crystal & space group & functional & result \\
\hline
Mn$_{2}$Sc$_{2}$Ge$_{2}$C & C2/m & DFT-r2SCAN & main component V$_{zz}$ of the EFG tensor at Sc 1.66 ×10²¹ V/m²; electric field gradient asymmetry η at the scandium nucleus 0.83; magnitude of e²qQ/h at the Sc site 8.83 MHz; frequency of the uppermost Sc NQR line 1.75 MHz; main component V$_{zz}$ of the EFG tensor at Mn -5.00 ×10²¹ V/m²; electric field gradient asymmetry η at the manganese nucleus 0.15 \\
Sc2PTe2 & R-3m & r2SCAN+rVV10 & main component V$_{zz}$ of the EFG tensor at Te -14.2 ×10²¹ V/m²; electric field gradient asymmetry η at the tellurium nucleus 0.00 \\
Pd$_{4}$RhV$_{5}$ & P4/mmm & DFT-r2SCAN & main component V$_{zz}$ of the EFG tensor at Rh 4.18 ×10²¹ V/m²; electric field gradient asymmetry η at the rhodium nucleus 0.00 \\
RbK3(TeO3)2 & P-3 & DFT-r2SCAN & main component V$_{zz}$ of the EFG tensor at O 10.6 ×10²¹ V/m²; electric field gradient asymmetry η at the oxygen nucleus 0.08; magnitude of e²qQ/h at the O site 6.54 MHz; frequency of the uppermost O NQR line 1.96 MHz \\
BiGaIn$_{2}$ & P4/mmm & r2SCAN+rVV10 & main component V$_{zz}$ of the EFG tensor at In -0.88 ×10²¹ V/m²; electric field gradient asymmetry η at the indium nucleus 0.00; magnitude of e²qQ/h at the In site 16.5 MHz; frequency of the uppermost In NQR line 2.75 MHz; main component V$_{zz}$ of the EFG tensor at Ga -0.41 ×10²¹ V/m²; electric field gradient asymmetry η at the gallium nucleus 0.00 \\
NpMgAc$_{2}$S$_{6}$ & P2$_{1}$/c & r2SCAN+rVV10 & main component V$_{zz}$ of the EFG tensor at Mg 0.62 ×10²¹ V/m²; electric field gradient asymmetry η at the magnesium nucleus 0.47; magnitude of e²qQ/h at the Mg site 2.97 MHz; frequency of the uppermost Mg NQR line 0.857 MHz; main component V$_{zz}$ of the EFG tensor at Ac -16.5 ×10²¹ V/m²; electric field gradient asymmetry η at the actinium nucleus 0.11 \\
ilmenite-type TlSbO$_{3}$ & R$\bar{3}$ & r2SCAN+rVV10 & main component V$_{zz}$ of the EFG tensor at Tl -11.4 ×10²¹ V/m²; electric field gradient asymmetry η at the thallium nucleus 0.00; main component V$_{zz}$ of the EFG tensor at Sb 4.16 ×10²¹ V/m²; electric field gradient asymmetry η at the antimony nucleus 0.00; magnitude of e²qQ/h at the Sb site 54.6 MHz; frequency of the uppermost Sb NQR line 16.4 MHz \\
Ag$_{3}$Mg$_{2}$Ge & P6$_{3}$/mmc & DFT-r2SCAN & main component V$_{zz}$ of the EFG tensor at Mg -0.86 ×10²¹ V/m²; electric field gradient asymmetry η at the magnesium nucleus 0.00; magnitude of e²qQ/h at the Mg site 4.14 MHz; frequency of the uppermost Mg NQR line 1.24 MHz; main component V$_{zz}$ of the EFG tensor at Ag -6.02 ×10²¹ V/m²; electric field gradient asymmetry η at the silver nucleus 0.18 \\
La[B(OH)4](SO4)·H2O & P-1 & r2SCAN+rVV10 & main component V$_{zz}$ of the EFG tensor at La -10.6 ×10²¹ V/m²; electric field gradient asymmetry η at the lanthanum nucleus 0.50; magnitude of e²qQ/h at the La site 53.0 MHz; frequency of the uppermost La NQR line 11.1 MHz; main component V$_{zz}$ of the EFG tensor at B -0.25 ×10²¹ V/m²; electric field gradient asymmetry η at the boron nucleus 0.16 \\
C$_{2}$H$_{6}$TeI$_{2}$ (dimethyltellurium diiodide) & C2/c & r2SCAN+rVV10 & main component V$_{zz}$ of the EFG tensor at C 2.67 ×10²¹ V/m²; electric field gradient asymmetry η at the carbon nucleus 0.02; main component V$_{zz}$ of the EFG tensor at Te -44.1 ×10²¹ V/m²; electric field gradient asymmetry η at the tellurium nucleus 0.85; main component V$_{zz}$ of the EFG tensor at I 61.2 ×10²¹ V/m²; electric field gradient asymmetry η at the iodine nucleus 0.15 \\
Pd$_{5}$NiMn$_{4}$ & C2/m & DFT-r2SCAN & main component V$_{zz}$ of the EFG tensor at Ni 1.94 ×10²¹ V/m²; electric field gradient asymmetry η at the nickel nucleus 0.45; magnitude of e²qQ/h at the Ni site 7.62 MHz; frequency of the uppermost Ni NQR line 3.94 MHz \\
RhRu$_{3}$Y$_{4}$ & Pmmm & DFT-r2SCAN & main component V$_{zz}$ of the EFG tensor at Rh 2.10 ×10²¹ V/m²; electric field gradient asymmetry η at the rhodium nucleus 0.20 \\
Bi3InSe6 & Cmc21 & r2SCAN+rVV10 & main component V$_{zz}$ of the EFG tensor at In -7.06 ×10²¹ V/m²; electric field gradient asymmetry η at the indium nucleus 0.11; magnitude of e²qQ/h at the In site 132 MHz; frequency of the uppermost In NQR line 21.9 MHz \\
Bi$_{2}$AlPd$_{8}$ & C2/m & DFT-r2SCAN & main component V$_{zz}$ of the EFG tensor at Al -1.34 ×10²¹ V/m²; electric field gradient asymmetry η at the aluminum nucleus 0.42; magnitude of e²qQ/h at the Al site 4.74 MHz; frequency of the uppermost Al NQR line 1.38 MHz; main component V$_{zz}$ of the EFG tensor at Bi -14.8 ×10²¹ V/m²; electric field gradient asymmetry η at the bismuth nucleus 0.42 \\
CeSrF$_{6}$ & Fm$\bar{3}$m & DFT-r2SCAN & main component V$_{zz}$ of the EFG tensor at Sr 0.00 ×10²¹ V/m²; main component V$_{zz}$ of the EFG tensor at Ce 0.00 ×10²¹ V/m²; main component V$_{zz}$ of the EFG tensor at F 3.55 ×10²¹ V/m²; electric field gradient asymmetry η at the fluorine nucleus 0.00 \\
FeP2TeO8 & P-1 & r2SCAN+U & main component V$_{zz}$ of the EFG tensor at Fe 12.8 ×10²¹ V/m²; electric field gradient asymmetry η at the iron nucleus 0.40; main component V$_{zz}$ of the EFG tensor at Te -41.5 ×10²¹ V/m²; electric field gradient asymmetry η at the tellurium nucleus 0.12 \\